Calculated properties

When TmAl₂ (space group #227) is calculated with r²SCAN, the absorption of a small sphere in water (400 to 700 nm) is 11 μm²/μm³ and the absorption of a small sphere in water (700 to 1350 nm) is 3.9 μm²/μm³.
When Ac₂Ag₂In (space group #65) is calculated with r²SCAN, the absorption of a small sphere in water (400 to 700 nm) is 21 μm²/μm³ and the absorption of a small sphere in water (700 to 1350 nm) is 6.6 μm²/μm³.
When SrLaCu₂Sb₂ (space group #164) is calculated with r2SCAN+rVV10, the absorption of a small sphere in water (400 to 700 nm) is 14 μm²/μm³ and the absorption of a small sphere in water (700 to 1350 nm) is 2.6 μm²/μm³.
When Ti₂Bi (space group #139) is calculated with r²SCAN, the absorption of a small sphere in water (400 to 700 nm) is 12 μm²/μm³ and the absorption of a small sphere in water (700 to 1350 nm) is 3.7 μm²/μm³.
We ran r²SCAN on La3Pt (space group Pnma) and found that its absorption of a small sphere in water (400 to 700 nm) is 25 μm²/μm³ and its absorption of a small sphere in water (700 to 1350 nm) is 3.9 μm²/μm³.
When CaAgGa₆ (space group #123) is calculated with r²SCAN, the absorption of a small sphere in water (400 to 700 nm) is 11 μm²/μm³ and the absorption of a small sphere in water (700 to 1350 nm) is 4.2 μm²/μm³.
When BaPd₃Zn₉ (space group #12) is calculated with r²SCAN, the absorption of a small sphere in water (400 to 700 nm) is 21 μm²/μm³ and the absorption of a small sphere in water (700 to 1350 nm) is 3.7 μm²/μm³.
We ran r²SCAN on SrZn (space group #221) and found that its absorption of a small sphere in water (400 to 700 nm) is 38 μm²/μm³ and its absorption of a small sphere in water (700 to 1350 nm) is 7.5 μm²/μm³.
We ran r²SCAN on La2MgGa (space group Cmcm) and found that its absorption of a small sphere in water (400 to 700 nm) is 16 μm²/μm³ and its absorption of a small sphere in water (700 to 1350 nm) is 4.3 μm²/μm³.
We ran r²SCAN on Ca₆Pd₅Sn (space group #71) and found that its absorption of a small sphere in water (400 to 700 nm) is 42 μm²/μm³ and its absorption of a small sphere in water (700 to 1350 nm) is 4.4 μm²/μm³.
We ran r²SCAN on ZrAu4In (space group Cmmm) and found that its absorption of a small sphere in water (400 to 700 nm) is 11 μm²/μm³ and its absorption of a small sphere in water (700 to 1350 nm) is 4.3 μm²/μm³.
We ran r²SCAN on Mn₆AlSi (space group #123) and found that its absorption of a small sphere in water (400 to 700 nm) is 12 μm²/μm³ and its absorption of a small sphere in water (700 to 1350 nm) is 5.1 μm²/μm³.
When YZrPd₆ (space group #123) is calculated with r²SCAN, the absorption of a small sphere in water (400 to 700 nm) is 7.8 μm²/μm³ and the absorption of a small sphere in water (700 to 1350 nm) is 1.8 μm²/μm³.
When Sr₂Pd₂Sb₃ (space group #63) is calculated with r2SCAN+rVV10, the absorption of a small sphere in water (400 to 700 nm) is 19 μm²/μm³ and the absorption of a small sphere in water (700 to 1350 nm) is 8.1 μm²/μm³.
When La2PtCu3Ge4 (space group P-4m2) is calculated with r²SCAN, the absorption of a small sphere in water (400 to 700 nm) is 18 μm²/μm³ and the absorption of a small sphere in water (700 to 1350 nm) is 6.8 μm²/μm³.
When TiRh₆In₅ (space group #65) is calculated with r²SCAN, the absorption of a small sphere in water (400 to 700 nm) is 14 μm²/μm³ and the absorption of a small sphere in water (700 to 1350 nm) is 4.8 μm²/μm³.
We ran r²SCAN on MgRh₆Ir (space group #225) and found that its absorption of a small sphere in water (400 to 700 nm) is 9.0 μm²/μm³ and its absorption of a small sphere in water (700 to 1350 nm) is 1.6 μm²/μm³.
When Y₃Rh₂Ga (space group #123) is calculated with r²SCAN, the absorption of a small sphere in water (400 to 700 nm) is 20 μm²/μm³ and the absorption of a small sphere in water (700 to 1350 nm) is 5.8 μm²/μm³.
When PdIn (space group #12) is calculated with r²SCAN, the absorption of a small sphere in water (400 to 700 nm) is 23 μm²/μm³ and the absorption of a small sphere in water (700 to 1350 nm) is 5.0 μm²/μm³.
When Pb₄ZrSb₃O₁₃ (space group #160) is calculated with r²SCAN, the absorption of a small sphere in water (400 to 700 nm) is 1.8 μm²/μm³ and the absorption of a small sphere in water (700 to 1350 nm) is 3.1 μm²/μm³.
We ran r2SCAN+rVV10 on Y₆Ge₂SbTe₃ (space group #12) and found that its absorption of a small sphere in water (400 to 700 nm) is 13 μm²/μm³ and its absorption of a small sphere in water (700 to 1350 nm) is 3.7 μm²/μm³.
We ran r²SCAN on La₃Rh₂Au₂Ge₄ (space group #71) and found that its absorption of a small sphere in water (400 to 700 nm) is 16 μm²/μm³ and its absorption of a small sphere in water (700 to 1350 nm) is 6.8 μm²/μm³.
When Ta₂NiTe₆ (space group #12) is calculated with r2SCAN+rVV10, the absorption of a small sphere in water (400 to 700 nm) is 12 μm²/μm³ and the absorption of a small sphere in water (700 to 1350 nm) is 4.2 μm²/μm³.
We ran r²SCAN on Ti4Rh7Ge6 (space group Im-3m) and found that its absorption of a small sphere in water (400 to 700 nm) is 8.8 μm²/μm³ and its absorption of a small sphere in water (700 to 1350 nm) is 2.9 μm²/μm³.
When MgCoRh₂C (space group #123) is calculated with r²SCAN, the absorption of a small sphere in water (400 to 700 nm) is 16 μm²/μm³ and the absorption of a small sphere in water (700 to 1350 nm) is 3.6 μm²/μm³.
When La₆Ru₂Zn (space group #12) is calculated with r²SCAN, the absorption of a small sphere in water (400 to 700 nm) is 15 μm²/μm³ and the absorption of a small sphere in water (700 to 1350 nm) is 4.9 μm²/μm³.
We ran r²SCAN on Au₂ZnSb (space group #12) and found that its absorption of a small sphere in water (400 to 700 nm) is 12 μm²/μm³ and its absorption of a small sphere in water (700 to 1350 nm) is 2.2 μm²/μm³.
When Nb₂Rh₄Zn₃ (space group #12) is calculated with r²SCAN, the absorption of a small sphere in water (400 to 700 nm) is 9.7 μm²/μm³ and the absorption of a small sphere in water (700 to 1350 nm) is 3.5 μm²/μm³.
When Sr₂Ni₅Sn₄ (space group #12) is calculated with r²SCAN, the absorption of a small sphere in water (400 to 700 nm) is 24 μm²/μm³ and the absorption of a small sphere in water (700 to 1350 nm) is 6.8 μm²/μm³.
When In5GaBi2 (space group Pbam) is calculated with r2SCAN+rVV10, the absorption of a small sphere in water (400 to 700 nm) is 5.2 μm²/μm³ and the absorption of a small sphere in water (700 to 1350 nm) is 1.5 μm²/μm³.
When Ba₂LaAl₂Sb₄ (space group #12) is calculated with r2SCAN+rVV10, the absorption of a small sphere in water (400 to 700 nm) is 8.9 μm²/μm³ and the absorption of a small sphere in water (700 to 1350 nm) is 5.0 μm²/μm³.
We ran r²SCAN on ScMnCoC2 (space group I-4m2) and found that its absorption of a small sphere in water (400 to 700 nm) is 17 μm²/μm³ and its absorption of a small sphere in water (700 to 1350 nm) is 5.9 μm²/μm³.